Task: estimate the r²SCAN+rVV10 result for C10H6Cl6CuN2 (C2/c).
Answer: magnetic moment 0.00 μB per atom

Q: What does r²SCAN+rVV10 with HSE06 band edges give for HfSiO4(110) (I41/amd) grown on SnO2(101) (P42/mnm)?
A: The valence offset (film less substrate) is -0.385 eV and the conduction offset (film less substrate) is 4.05 eV.

Task: estimate the GAM result for B substituting for Ga (next to 1 P and 3 Sb) in Ga4Al2P3Sb3 (Pm) (1 in 8).
Answer: calculated gap between filled and empty levels 0.000 eV

Task: estimate the r²SCAN result for Zr3Te (P42/n, No. 86).
Answer: bulk modulus 113 GPa

Q: What does HSE06 give for Al2Os2LaB (P4/mmm, No. 123)?
A: The formation energy is -0.64 eV per atom.

Task: estimate the Boltzmann equation in the hybrid HSE06 result for Ca2Nb2O7 (P-1) (temperature: 300).
Answer: mean lattice thermal conductivity at 300 K by the Boltzmann equation in HSE06 2.56 W/(m K), lattice thermal conductivity in its worst direction at 300 K by the Boltzmann equation in HSE06 2.22 W/(m K), ratio of the best direction's lattice thermal conductivity to the worst's at 300 K by the Boltzmann equation in HSE06 1.38, mean width of the phonons, as a share of their frequency, at 300 K by the Boltzmann equation in HSE06 3.06 % and share of the lattice thermal conductivity that is tunnelling between modes at 300 K by the Boltzmann equation in HSE06 19.36 %

Task: estimate the r²SCAN result for RhRuYbGe2 (I-4m2, No. 119).
Answer: mean interband ε2 from 800 to 2500 nm 26

Task: estimate the r²SCAN+rVV10 result for C15H12O2 (P21).
Answer: bulk modulus 12 GPa

Q: What does a learned potential give for amorphous Si-O-N (N/(N+O) = 0.15)?
A: The density is 2.381 g/cm³, the number density is 71.58 atoms/nm³ and the mean coordination of the cations is 3.996.

Task: estimate the HSE06 result for the (0001) surface of NiPdO3 (R-3) (ending in Ni over 3 O, from the bulk band edges).
Answer: surface ionization energy 6.62 eV

Q: What does r²SCAN give for GaRhRuTi (F-43m, No. 216)?
A: The colour CIELAB (L*) is 77, the colour CIELAB (a*) is 3, the colour CIELAB (b*) is -1 and the colour CIELAB (C*) is 3.

Q: What does r²SCAN give for In2AuAg3Ba3 (Cm, No. 8)?
A: The lattice constant a is 12.21 Å, the lattice constant b is 4.985 Å, the lattice constant c is 9.587 Å, the density is 7.082 g/cm³, the mean distance to the nearest neighbour is 3.041 Å and the β of the conventional cell is 110.9 °.